Computed values

Calculations on the Sc_Hf–Ba_Hf pair in baddeleyite-type HfO2 with HSE yield an E_bind ((Ba_Hf-Sc_Hf)′′′ formed from Ba_Hf′′ + Sc_Hf′, positive if bound) of -0.21 eV.
Calculations on the Vac_O–Vac_O pair in corundum (Al2O3) with HSE (remark: v_O–v_O(-4) may not be converged; the host may rearrange around v_O–v_O(-4)) yield an E_bind ((Vac_O-Vac_O)′′′′ formed from Vac_O′′ + Vac_O′′, positive if bound) of 1.12 eV.
Calculations on the Si_C–B_C pair in 4H-SiC with HSE yield an E_bind ((B_C-Si_C)^{•} formed from B_C^{×} + Si_C^{•}, positive if bound) of 1.51 eV, an E_bind ((B_C-Si_C)^{×} formed from B_C^{×} + Si_C^{×}, positive if bound) of 0.80 eV and an E_bind ((B_C-Si_C)′ formed from B_C′ + Si_C^{×}, positive if bound) of 0.04 eV.
With PBE0, we obtain for the H_i–W_Hf pair in ordered Hf0.5Zr0.5O2 [Pc, No. 7] (ordered alloy) (remark: some electrons of W_Hf–H_i(-3) may be the host's own) an E_bind ((W_Hf-H_i)′′′ formed from W_Hf′′ + H_i′, positive if bound) of 0.47 eV.
With r²SCAN, we obtain for C on N's site next to S on N's site in wurtzite AlN [P63mc] an E_bind ((C_N-S_N)^{••} formed from C_N^{•} + S_N^{•}, positive if bound) of -0.23 eV, an E_bind ((C_N-S_N)^{•} formed from C_N^{×} + S_N^{•}, positive if bound) of 0.23 eV and an E_bind ((C_N-S_N)^{×} formed from C_N′ + S_N^{•}, positive if bound) of 0.59 eV.
Calculations on the O_i–O_i pair in α-quartz SiO2 [P3_221, No. 154] with PBE0 yield an E_bind ((O_i-O_i)^{•} formed from O_i^{×} + O_i^{•}, positive if bound) of 1.67 eV, an E_bind ((O_i-O_i)^{×} formed from O_i^{×} + O_i^{×}, positive if bound) of 1.99 eV, an E_bind ((O_i-O_i)′ formed from O_i′ + O_i^{×}, positive if bound) of 1.88 eV and an E_bind ((O_i-O_i)′′ formed from O_i′ + O_i′, positive if bound) of 0.78 eV.